Simulation summary

Formula  Symmetry  Case  Theory  NH3 adsorption energy (HSE06) [eV]
monoclinic AlV3O9  C2/c, No. 15  (100) face  the study of adsorption in HSE06 (starting from r²SCAN's structures)  -1.56